Task: estimate the r²SCAN result for Ba2Au3Sn4Bi (P-4m2).
Answer: colour CIELAB (L*) 80, colour CIELAB (a*) 1, colour CIELAB (b*) 1 and colour CIELAB (C*) 1